DFT results

IrCoSi4 (space group R-3m) by PBEsol → atomic volume 13.9 Å3/atom
HfZrPtTe4S2 (space group Cm) by HSE06 (remark: doubtful: it includes the strain energy of another functional's geometry) → E_mix (ref. HfZrPtS6 and HfZrPtTe6, both Cm) 116.0 meV per atom
Mg3FeO4 (space group C2/m) by r²SCAN+U → m_e* 0.41 m_e
TiW3 (space group Fm-3m), (211) surface by r2SCAN → electron work function 4.08 eV
Rb3Sc2PuSe6 (space group C2/m) by HSE06 → computed E_g (direct) 2.63 eV
SrRhRuO6 (space group P312) by HSE06 → computed band gap 1.11 eV
LiCaTa2O6F (space group Imma) by HSE06 → computed band gap 5.35 eV
Ca2PdO4 (space group Pbam), N substituting for O, site 4g at 0.21 0.05 0, in equilibrium with the phases into which the crystal would decompose by r²SCAN with HSE06 band edges → ΔE_f(q = +1) with the Fermi energy at the VBM 4.89 eV, ΔE_f(q = 0) with the Fermi energy at the VBM 3.96 eV, ΔE_f(q = -1) with the Fermi energy at the VBM 5.90 eV
MgScRhPt(110) slab (space group F-43m), 4.5 Å film by r²SCAN+SOC → computed band gap 0.00 eV
Zn4Ga2As3I5 (space group Pmm2) by r2SCAN (remark: or more) → largest principal effective mass of holes 50 m_e
AlCrS3 (space group Cmc2_1) by r²SCAN+rVV10 → average self-force constant of Al 217 N/m, average self-force constant of Cr 184 N/m, average self-force constant of S 162 N/m
NaLi3CoTeO6 (space group C2) by HSE06 → computed E_g (direct) 3.90 eV, computed energy gap including spin-orbit interaction 3.86 eV
alpha-TeO2 (space group P41212) by r2SCAN → Fröhlich polaron constant α of conduction electrons 2.53, electron polaron stabilization energy 151 meV, polaron mass for electrons 1.8 m_e, ⟨ħω_LO⟩ 58 meV
LiMgAlH6 (space group P321) by r2SCAN → Fröhlich polaron constant α of conduction electrons 1.13, electron polaron stabilization energy 147 meV, polaron mass for electrons 0.52 m_e, ⟨ħω_LO⟩ 128 meV
bcc Li (100)/cubic SrHg (100), lattice match 2 by r²SCAN+rVV10 → work of separation (WoS) 1.41 J m-2, shortest nearest-neighbor distance across the interface 2.51 Å, contact potential across the interface -0.810 eV
YAsS3 (space group Ama2) by r²SCAN and r²SCAN+rVV10 → optical dielectric constant 5.82, ε_ion 4.16, refractive index (RI) 2.41, birefringence 0.077, sub-bandgap reflectance 0.171, electronic polarizability volume 19.8 Å³ per formula unit